{"formula": "Se4VW", "sg": "P-6m2", "xc": "PBE+D3(BJ)", "unit cell volume [Å³]": 117.3, "number of atoms in the cell": 6}
{"formula": "P2SbSn4", "sg": "R-3m", "xc": "SevenNet-0 (machine-learned potential)", "unit cell volume (hexagonal axes) [Å³]": 534.5, "number of formula units Z": 3}
{"formula": "rhombohedral barium bismuthate", "sg": "R-3", "xc": "hybrid DFT (HSE06)", "unit cell volume (hexagonal axes, 30 atoms) [Å³]": 493.3}
{"formula": "Rb3HSe2O8", "sg": "C2/c", "xc": "DFT (r2SCAN)", "unit cell volume [Å³]": 961.5, "number of formula units Z": 4, "volume per atom [Å³]": 17.17}
{"formula": "Ag5P2PtY2", "sg": "Fmm2", "xc": "PET-MAD-S 1.6 (machine-learned potential)", "unit cell volume [Å³]": 777.4, "number of formula units Z": 4}
{"formula": "ordered W1.5Mo0.5ReC3", "sg": "P-6", "xc": "DFT (r2SCAN)", "unit cell volume [Å³]": 122.8, "number of atoms in the cell": 12}
{"formula": "BLaNi4", "sg": "P6/mmm", "xc": "r²SCAN+rVV10", "unit cell volume (12 atoms) [Å³]": 152.8}
{"formula": "HfTaNiSi3", "sg": "Amm2", "xc": "DFT (LDA)", "unit cell volume [Å³]": 176.6, "number of atoms in the cell": 12}